Calculated properties

fluorite-type Ga2Pt; PBEsol; volume of the conventional unit cell (Z = 4) 209.0 Å³
Fe3VZr2 in R-3m; LDA (remark: doubtful: it relaxed to a cell whose proportions differ from the given one's by over 8%); conventional cell volume (hexagonal axes) 243.3 Å³; number of formula units Z 3
Cd2S4SeZn3 in Imm2; rev-vdW-DF2; cell volume 459.0 Å³; number of formula units Z 2
BePb3S4 in I-42m; PBEsol; conventional cell volume (16 atoms) 448.8 Å³
AlLa2Ni2 in Immm; r2SCAN; conventional cell volume (10 atoms) 208.5 Å³
IrMoNb2 in P4/mmm; LDA; unit cell volume (Z = 1) 63.51 Å³; volume per atom 15.88 Å³
pyrite-type As2Pd; r2SCAN+rVV10; unit-cell volume 216.6 Å³; number of formula units Z 4; volume per atom 18.05 Å³
HgPb2Se4Sn in P2/m; r2SCAN; unit cell volume (Z = 1) 218.7 Å³
Al2Be2MnNiO8 in P21/m; r2SCAN+U; unit cell volume 239.1 Å³; number of formula units Z 2
AgCo2Cu in P4mm; EAM (force field); cell volume 52.38 Å³; number of formula units Z 1
MgSe4Y2 in I-42d; r2SCAN; unit-cell volume 772.5 Å³; number of formula units Z 4; volume per atom 27.59 Å³
ordered KZnP0.5As0.5 in P-6m2; PET-OMat-S (machine-learned potential); unit-cell volume 157.5 Å³; number of atoms in the cell 6; volume per atom 26.24 Å³